First-principles data

1. trigonal BiAl72O72N23 (P3m1, No. 156): r²SCAN net moment per formula unit 0.00 μB
2. orthorhombic Mg2Rh3Si (Cmmm, No. 65): r²SCAN total magnetic moment 0.00 μB per formula unit
3. orthorhombic Pt3Ge2 (Cmcm, No. 63): r²SCAN total magnetic moment 0.00 μB/formula unit
4. monoclinic Hf2TiMoO8 (C2/m, No. 12): r²SCAN (remark: another spin order may be lower) M_tot 2.00 μB per formula unit
5. tetragonal Re3Fe7Ni2Pd2 (P4mm, No. 99): r²SCAN (remark: doubtful; another spin order may be lower) M_tot 18.98 μB per formula unit
6. tetragonal MnMg2S3 (I-4m2, No. 119): r²SCAN+rVV10 net moment 0.00 μB/formula unit
7. CaCdSn (Pnma): PBE magnetic moment 0.00 μB/formula unit
8. rhombohedral NpO2F2 (R-3m, No. 166): HSE06+D3(BJ) (remark: other calculations of this phase find no net moment) magnetic moment 1.0 μB/formula unit
9. TiVO4 (Pc): LDA magnetic moment per formula unit 0.98 μB
10. tetragonal CoFeRhO4 (P4122, No. 91): r²SCAN+U total spin moment 2.00 μB per formula unit
11. tetragonal Ti2CuIn (P4/mmm, No. 123): PBEsol (remark: doubtful) magnetic moment 0.44 μB per formula unit
12. tetragonal CsSr3Nb4O13 (P4/mmm, No. 123): r²SCAN net moment m per formula unit 0.00 μ_B
13. triclinic C6H18Cl2CoN18O4 (P1, No. 1): r²SCAN+rVV10 total spin moment 1.00 μB/formula unit
14. TaNb5Ga2 (P-4m2): PBEsol magnetic moment per formula unit 0.00 μB
15. tetragonal Ta6Nb4O7 (I4/mmm, No. 139): r²SCAN magnetic moment 0.00 μB/formula unit
16. hexagonal VSeS (P-6m2, No. 187): optB86b-vdW (remark: another spin order may be lower) total magnetic moment 0.81 μB/formula unit
17. tetragonal Sr2TiO3F2 (P4/nmm, No. 129): r²SCAN magnetic moment 0.00 μB/formula unit
18. tetragonal RuTaO4 (I41md, No. 109): HSE06 total magnetic moment per formula unit 1.00 μB
19. Cs2Te2Br (I4/mmm): PBEsol net moment 0.00 μB/formula unit
20. rhombohedral CrBr3: MS2 net moment per formula unit 3.0 μB
21. rhombohedral Sb4Te3 (R-3m, No. 166): r²SCAN+rVV10 total magnetic moment per formula unit 0.00 μB
22. Ti3TaIr2O (Fd-3m): r²SCAN magnetic moment 0.00 μB/formula unit
23. monoclinic SrAcFePaO6 (Pc, No. 7): r²SCAN+U (remark: the magnetic order is undecided) total spin moment 0.00 μB/formula unit
24. CsLa2AgS4 (Cmcm): r²SCAN+rVV10 net moment per formula unit 0.00 μB